First-principles data

Compound  Symmetry  Case  Method  Remark  Computed E_g [eV]
AlB2N2P  P3m1, no. 156  under an applied pressure of 4 GPa  HSE06  -  0.90
InSbTe3  Cm  -  HISS  doubtful  0.36
Sn2GeSi3N8  Cc, no. 9  -  HSE06  -  3.50
Rb2ZrSiO5  Pnma  -  HSE06  -  5.31